Computed values

Q: What does r²SCAN+rVV10 give for orthorhombic strontium selenogallate (SrGa2Se4) (Cccm) (remark: without LO-TO splitting)?
A: The highest optical phonon frequency at Γ is 294 1/cm.

Q: What does Boltzmann equation in r²SCAN+rVV10, with Zn's mass set to 24.3 give for MgZnS2 (P-4m2) (temperature: 300, mass of: Zn, mass: 24.3)?
A: The wave-like tunneling fraction of the lattice thermal conductivity at 300 K from the Boltzmann transport equation in r2SCAN with the mass of one element altered is 0.31 %, the four-phonon contribution to the total scattering rate of heat-carrying phonons at 300 K with one element's mass modified (BTE, r2SCAN) is 13.4 %, the mean free path Λ50 at which the normalized cumulative κ_lat reaches 0.5 (r²SCAN BTE, one element's mass modified, T = 300 K) is 82.8 nm, the κL along a at 300 K (BTE, r2SCAN, one element's mass modified) is 35.38 W/m-K, the b-axis lattice thermal conductivity at 300 K (BTE, r2SCAN) with the atomic mass of one element changed is 35.38 W/m-K and the lattice thermal conductivity along the c axis at 300 K (BTE, r2SCAN, one element's mass modified) is 31.21 W/m-K.

Task: estimate the r²SCAN+rVV10 result for amorphous Zn25.5In12.8W4.3O57.4 (remark: a learned potential made the glass; this method failed its lab check; its conductivities tend to be low).
Answer: AF thermal conductivity at 100 K 0.428 W/m-K, AF thermal conductivity at 150 K 0.546 W/m-K, AF thermal conductivity at 200 K 0.626 W/m-K, AF thermal conductivity at 250 K 0.680 W/m-K, AF thermal conductivity at 400 K 0.761 W/m-K and AF thermal conductivity at 500 K 0.785 W/m-K

Task: estimate the r2SCAN result for orthorhombic Al5P3S3 (Pmm2).
Answer: vibrational frequency with the highest IR intensity 448 1/cm, IR intensity of the most intense mode 1098 km/mol, total infrared absorption intensity 5518 km/mol and frequency of the highest polar LO mode 555 1/cm

Q: What does r2SCAN give for cubic spinel zinc germanate?
A: The electron effective mass is 0.27 m₀.

Q: What does r²SCAN+rVV10 give for beta-titanium hydrogen phosphate?
A: The mean onsite force constant of the titanium atoms is 402 N/m, the mean onsite force constant of the hydrogen atoms is 258 N/m, the mean onsite force constant of the phosphorus atoms is 1013 N/m and the mean onsite force constant of the oxygen atoms is 400 N/m.

Q: What does r²SCAN+rVV10 give for tetragonal Fr4RuO4 (I4/m)?
A: The energy offset ΔE to the next same-spin valence band is 0.00 eV.

Q: What does r2SCAN give for tetragonal YNiSi3 (I4mm)?
A: The ΔEf is -0.61 eV/atom.

Task: estimate the vdW-DF-C09 result for tetragonal Na2SiMoN4 (I-4) (+4.5% biaxial strain in the (001) plane).
Answer: calculated E_gap 2.15 eV

Task: estimate the HSE06 result for monoclinic Cs2CeI4Cl2 (C2/m).
Answer: calculated E_gap 1.86 eV

Q: What does r²SCAN+rVV10 with HSE06 band edges give for an orthorhombic Cu3Sn(100)/SnSe(100) (Pnma) stack (remark: this method failed a lab check: a barrier's change between two metals on one substrate)?
A: The electron barrier height is 0.56 eV and the hole barrier height is 0.42 eV.

Task: estimate the r2SCAN result for calcite calcium carbonate.
Answer: valence-band separation Ev1 − Ev2 0.04 eV

Q: What does r2SCAN give for tetragonal V2Ni9As (P4/mmm)?
A: The As 4p PDOS per atom integrated over occupied states is 3.9 and the mean energy of the filled arsenic 4p states measured from the Fermi level is -5.57 eV.

Q: What does r2SCAN give for orthorhombic BaCu(CO3)F2 (Pbcm)?
A: The first moment of the normalized barium partial phonon density of states is 91 1/cm, the first moment of the normalized copper partial phonon density of states is 211 1/cm, the first moment of the normalized carbon partial phonon density of states is 1014 1/cm, the first moment of the normalized oxygen partial phonon density of states is 525 1/cm and the first moment of the normalized fluorine partial phonon density of states is 248 1/cm.

Task: estimate the r²SCAN+rVV10 result for Na2ScPuTe4 (P2/m).
Answer: hull distance 13 meV/atom, cohesive energy of the solid 3.90 eV/atom, D_calc 5.75 g/cm³ and heat of formation with spin-orbit effects included -1.357 eV/atom

Task: estimate the r2SCAN result for orthorhombic magnesium hafnate (MgHfO3) (Pnma).
Answer: Mg-site Vzz -1.63 ×10²¹ V/m², EFG asymmetry parameter η at the Mg site 0.22, magnitude of the Mg quadrupole coupling constant 7.84 MHz, highest-frequency Mg NQR line 2.33 MHz, Hf-site Vzz 17.6 ×10²¹ V/m² and EFG asymmetry parameter η at the Hf site 0.21